Computed values

* rocksalt calcium polonide, hole carriers: r2SCAN+SOC (remark: The undoped crystal's own electrons and holes change the coefficient by 10 μV/K or more up to 10¹⁸ per cm³ at 900 K, and the second set's often at heavier doping and lower temperature too. Those values hang on the gap, and on giving electrons and holes the same relaxation time. r2SCAN usually makes a gap too narrow. HSE06 gives these bands a gap of 1.21 eV) 900 K Seebeck coefficient when doped to 1e+18 carriers per cubic centimeter 513 uV/K, 900 K Seebeck coefficient when doped to 1e+19 carriers per cubic centimeter 353 uV/K, 900 K Seebeck coefficient when doped to 1e+20 carriers per cubic centimeter 171 uV/K
* ZnPtO3 (zinc platinum oxide) (R-3, No. 148), hole carriers: HSE06+SOC 900 K Seebeck coefficient when doped to 1e+18 carriers per cubic centimeter 828 uV/K, 900 K Seebeck coefficient when doped to 1e+19 carriers per cubic centimeter 630 uV/K, 900 K Seebeck coefficient when doped to 1e+20 carriers per cubic centimeter 431 uV/K, 900 K Seebeck coefficient when doped to 1e+21 carriers per cubic centimeter 233 uV/K